Computed values

YB6 (yttrium hexaboride) (space group Pm-3m) by HSE06+SOC -> calculated band gap 0.00 eV